Task: estimate the r2SCAN+rVV10 result for FeC2N2S2 (C2/m) (remark: not the ground state).
Answer: cell volume 230.2 Å³ and number of atoms in the cell 14

Task: estimate the DFT-r2SCAN result for BaSc2Pd9 (R-3m).
Answer: cell volume (hexagonal axes, 36 atoms) 653.4 Å³

Q: What does DFT-r2SCAN give for HfTaB4 (R-3m)?
A: The cell volume (hexagonal axes) is 353.5 Å³, the number of atoms in the cell is 36 and the volume per atom is 9.820 Å³.

Q: What does r2SCAN+rVV10 give for Na2TlHgCl6 (R3)?
A: The cell volume (hexagonal axes, Z = 3) is 779.1 Å³.

Task: estimate the DFT-r2SCAN result for EuAu2Al2 (P4/nmm).
Answer: cell volume (10 atoms) 205.6 Å³

Q: What does DFT-HSE06 give for sodium pentasulfide (Pnma)?
A: The cell volume is 708.1 Å³ and the number of formula units Z is 4.

Q: What does DFT-r2SCAN give for Rb3Pr2NdO6 (C2/m)?
A: The cell volume (24 atoms) is 460.1 Å³.

Task: estimate the DFT (LDA) result for Al4P3As (Pmm2).
Answer: cell volume (8 atoms) 165.7 Å³

Task: estimate the PET-OMAD-S (machine-learned potential) result for Mg6LuSc (P-6m2).
Answer: cell volume 183.3 Å³, number of formula units Z 1 and volume per atom 22.91 Å³

Q: What does MACE-MPA-0 (machine-learned potential) give for L12 Ni3Pd (Pm-3m)?
A: The cell volume (Z = 1) is 48.50 Å³.

Q: What does r2SCANh give for Zn4ThTi5O16 (Cm)?
A: The cell volume is 597.0 Å³ and the number of formula units Z is 2.

Task: estimate the DFT-PBEsol result for Cs4H4TeS3 (Cm).
Answer: cell volume (Z = 2) 660.0 Å³

Q: What does DFT-r2SCAN give for Sc2MnPtC (P4/mmm)?
A: The cell volume (Z = 1) is 77.10 Å³ and the volume per atom is 15.42 Å³.

Task: estimate the DFT-r2SCAN result for HgBe2Te3 (Imm2).
Answer: cell volume 315.2 Å³, number of formula units Z 2 and volume per atom 26.27 Å³

Task: estimate the DFT-PBEsol result for V2Fe3Pt3 (Pmmm) (remark: doubtful).
Answer: cell volume 103.8 Å³ and number of formula units Z 1

Task: estimate the r2SCAN+rVV10 result for Li2PtI6 (P-31m).
Answer: cell volume (Z = 1) 276.4 Å³ and volume per atom 30.71 Å³

Task: estimate the r2SCAN+D3(BJ)-ATM result for V3Mo2Ru (Cmmm).
Answer: cell volume (24 atoms) 332.8 Å³ and volume per atom 13.86 Å³

Task: estimate the r2SCAN+rVV10 result for K2Ba2US6 (C2/m).
Answer: cell volume 704.4 Å³ and number of formula units Z 2

Q: What does DFT-r2SCAN give for LiTi2TcIn2 (P4/mmm)?
A: The cell volume is 104.0 Å³ and the number of atoms in the cell is 6.

Task: estimate the r2SCAN+U result for NiSnF6 (R-3).
Answer: cell volume (hexagonal axes) 310.3 Å³, number of formula units Z 3 and volume per atom 12.93 Å³

Task: estimate the r2SCAN+rVV10 result for As2Te2S (P21/c).
Answer: cell volume (Z = 4) 575.8 Å³

Task: estimate the PET-OMat-S (machine-learned potential) result for TaCo2Ag (Fm-3m).
Answer: cell volume 219.8 Å³ and number of atoms in the cell 16

Q: What does rev-vdW-DF2 give for RbHSO3 (R3m)?
A: The cell volume (hexagonal axes, 18 atoms) is 269.8 Å³.

Q: What does DFT-PBEsol give for ZnMnTe2 (R3m) (remark: not the ground state)?
A: The cell volume (hexagonal axes) is 356.3 Å³ and the number of formula units Z is 3.

Task: estimate the r2SCAN+rVV10 result for TaNiTe2 (P21/c).
Answer: cell volume (Z = 4) 362.7 Å³

Task: estimate the DFT (LDA) result for B2 cesium bromide.
Answer: cell volume (Z = 1) 70.59 Å³ and volume per atom 35.29 Å³

Q: What does PET-MAD-S 1.6+D3(BJ) (machine-learned potential) give for Cd5Hg2SeTe6 (Imm2)?
A: The cell volume (Z = 2) is 943.4 Å³.

Q: What does r2SCAN+rVV10 give for lithium gallium selenide (Pna21)?
A: The cell volume is 369.0 Å³ and the number of formula units Z is 4.

Q: What does DFT-PBEsol give for InAlN2 (P3m1)?
A: The cell volume is 103.2 Å³, the number of atoms in the cell is 8 and the volume per atom is 12.90 Å³.

Task: estimate the r2SCAN+rVV10 result for SnMoN2 (P2/m).
Answer: cell volume 1098 Å³ and number of formula units Z 20

Task: estimate the DFT-PBEsol result for La2CdCu (Amm2).
Answer: cell volume (Z = 2) 209.7 Å³

Q: What does r2SCAN+rVV10 give for Cs2AgAsSe4 (Fddd)?
A: The cell volume (Z = 8) is 2195 Å³.